DFT results

* Ti6MoBi2 [#189]: r²SCAN principal component of the electric field gradient at the molybdenum site 6.37 ×10²¹ V/m², Mo quadrupolar asymmetry parameter ηQ 0.00, magnitude of CQ(Mo) 3.39 MHz, highest NQR transition frequency for Mo 1.02 MHz, principal component of the electric field gradient at the bismuth site 15.1 ×10²¹ V/m², Bi quadrupolar asymmetry parameter ηQ 0.00
* Am2TaVO6 [#14]: r2SCAN+U net magnetization 1.0 μB per atom
* Sr3Ag2In4 [#12]: r²SCAN maximum phonon energy 20 meV
* InBi(1 0 1) [#129], 6.9-Å-thick slab: vdW-DF3-opt1 (remark: doubtful) density of electronic states g(E) within roughly 0.2 eV on either side of the Fermi level 0.182 states/eV per atom
* Sr3CaGa2 [#71]: r²SCAN average volume per atom 36 A^3/atom
* Sn3Si6C(0 1 0) [#44], 5.9-Å-thick slab: optB88-vdW work function 4.6 eV
* Mg4Ru2CuAg [#123], m/n superlattice, m = 1, n = 1: PET-OMAD-S (machine-learned potential) average volume per atom 15 A^3/atom
* WMoS4 [#164], temperature: 300 K: r2SCAN+rVV10 median group velocity of heat-carrying phonons along the direction of highest thermal conductivity 2.7 km/s, median lifetime of phonons carrying heat along the best-conducting direction 62 ps
* Mg6RuTe2 [#189]: r²SCAN unscreened free-electron (Drude) plasma energy 1.72 eV, energy of the lowest-lying plasmon 13.72 eV, fraction of incident sunlight absorbed by an opaque specimen 58 %, luminous transmittance of a 10 nm thick film 25 %, spectral width of the indefinite-permittivity range 0.00 eV, average interband ε₂ between 800 and 2500 nm 5.6
* Sr2PaO4 [#55]: HSE06 maximum magnitude of the atomic-sphere moment μ(Pa) 0.72 μ_B
* K2Na2MgZn3P4 [Fmm2], +2% uniaxial strain along [100]: PBEsol+U average volume per atom 21 A^3/atom
* La3Cu4 [#63]: r²SCAN number of 5d electrons per lanthanum atom in filled states 2.4, occupied La 5d band centre relative to EF -1.82 eV, number of 4f electrons per lanthanum atom in filled states 0.2, occupied La 4f band centre relative to EF -1.61 eV, number of 3d electrons per copper atom in filled states 9.7, occupied Cu 3d band centre relative to EF -3.21 eV